DFT results

r2SCAN+rVV10 run on FeCo(110) [Pm-3m]/Na2Te(110) [Fm-3m] (remark: this method failed a lab check: work of separation) finished: separation work = 1.12 J m-2
r2SCAN+rVV10 run on Sr-terminated SrZrO3(101) (orthorhombic perovskite structure) with a Re(0001) overlayer (remark: this method failed a lab check: a work of adhesion's change between two substrates) finished: ideal work of separation (W_sep) = 1.15 J m-2, work of adhesion Wad (at most 2γ_metal) = 1.15 J m-2, wetting angle θ = 130 °
r2SCAN+rVV10 run on P-6m2 MoP(10-10) on Pnma Nb2C(100) finished: separation work = 3.61 J m-2, minimum atom–atom distance between film and substrate = 2.45 Å, work function of the film minus that of the substrate = 1.95 eV
r2SCAN+rVV10 run on HgF2(110) [Fm-3m]/BaTiO3(110) [P4mm] finished: separation work = 2.01 J m-2, minimum atom–atom distance between film and substrate = 1.97 Å, interface dipole potential step ΔV = -0.589 eV
r2SCAN+rVV10 run on TmAu(110) [Pm-3m]/Ca(111) [Fm-3m] finished: separation work = 1.59 J m-2, minimum atom–atom distance between film and substrate = 2.94 Å, work function of the film minus that of the substrate = 0.501 eV
r2SCAN+rVV10 run on NbN(100) [Fm-3m]/LiI(100) [Fm-3m] (remark: this method failed a lab check: work of separation) finished: separation work = 0.520 J m-2
r2SCAN+rVV10 run on Te(10-10) [P3121]/Li3As(10-11) [P63/mmc] finished: separation work = 0.723 J m-2, minimum atom–atom distance between film and substrate = 2.71 Å, interface dipole potential step ΔV = 1.76 eV
r2SCAN+rVV10 run on P63mc AlN(10-10) on Pmc21 AlGaN2(010) [wurtzite (10-10)] finished: separation work = 4.61 J m-2, minimum atom–atom distance between film and substrate = 1.89 Å, interface dipole potential step ΔV = -0.391 eV
r2SCAN+rVV10 run on RbHgF3(100) [Pm-3m]/Cs2ZrCl6(100) [Fm-3m] finished: separation work = 0.42 J m-2, minimum atom–atom distance between film and substrate = 2.49 Å, interface dipole potential step ΔV = 0.87 eV
r2SCAN+rVV10 run on CaS(100) [Fm-3m]/BaO(100) [Fm-3m] finished: separation work = 0.927 J m-2, minimum atom–atom distance between film and substrate = 2.65 Å, interface dipole potential step ΔV = 2.31 eV
r2SCAN+rVV10 run on AgInO2(01-12) [R-3m]/CsH(100) [Fm-3m] finished: separation work = 0.837 J m-2, minimum atom–atom distance between film and substrate = 1.88 Å, interface dipole potential step ΔV = 2.61 eV
r2SCAN+rVV10 run on PrScO3(100) [Pnma]/GaAs(110) [F-43m] finished: separation work = 1.40 J m-2, minimum atom–atom distance between film and substrate = 1.91 Å, interface dipole potential step ΔV = -1.32 eV
r2SCAN+rVV10 run on Fd-3m ScNi2(110) on P21/c La2SiO5(100) (remark: this method failed a lab check: work of separation) finished: separation work = 1.59 J m-2
r2SCAN+rVV10 run on Co2MnSn(110) [Fm-3m]/InAs(110) [F-43m] (remark: this method failed a lab check: work of separation) finished: separation work = 1.83 J m-2
r2SCAN+rVV10 run on Sb2Te(0001) [P-3m1]/CaMg2As2(0001) [P-3m1] (remark: this method failed a lab check: work of separation) finished: separation work = 0.56 J m-2
r2SCAN+rVV10 run on Ti2AlN(0001) [P63/mmc]/TbAs(100) [Fm-3m] finished: separation work = 2.55 J m-2, minimum atom–atom distance between film and substrate = 2.56 Å, work function of the film minus that of the substrate = 0.916 eV
r2SCAN+rVV10 run on Li(100) [Im-3m]/HfC(100) [Fm-3m] finished: separation work = 1.57 J m-2, minimum atom–atom distance between film and substrate = 2.04 Å, work function of the film minus that of the substrate = -1.12 eV
r2SCAN+rVV10 run on BaTiO3(11-20) [R3m]/CaCrO4(101) [I41/amd] finished: separation work = 1.02 J m-2, minimum atom–atom distance between film and substrate = 2.10 Å, interface dipole potential step ΔV = -0.773 eV
r2SCAN+rVV10 run on MoC(10-10) [P-6m2]/RbErO2(0001) [R-3m] (remark: this method failed a lab check: work of separation) finished: separation work = 0.59 J m-2
r2SCAN+rVV10 run on Os(0001) on MgF2(110) (rutile structure) (remark: this method failed a lab check: a work of adhesion's change between two substrates) finished: ideal work of separation (W_sep) = 0.68 J m-2, work of adhesion Wad (at most 2γ_metal) = 0.68 J m-2, wetting angle θ = 144 °
r2SCAN+rVV10 run on SnF4(001) [I4/mmm]/Al2O3(100) [C2/m] finished: separation work = 0.272 J m-2, minimum atom–atom distance between film and substrate = 2.20 Å, interface dipole potential step ΔV = -0.0680 eV
r2SCAN+rVV10 run on Fm-3m Li2O(111) on R-3m Sb2Te3(0001) finished: separation work = 0.292 J m-2, minimum atom–atom distance between film and substrate = 2.88 Å, interface dipole potential step ΔV = -0.529 eV
r2SCAN+rVV10 run on Pnma MoO3(100) on Fm-3m KH(110) finished: separation work = 0.569 J m-2, minimum atom–atom distance between film and substrate = 2.67 Å, interface dipole potential step ΔV = 2.47 eV
r2SCAN+rVV10 run on P63/mmc Al5C3N(0001) on P42/mnm TiO2(110) finished: separation work = 0.933 J m-2, minimum atom–atom distance between film and substrate = 1.91 Å, interface dipole potential step ΔV = -0.700 eV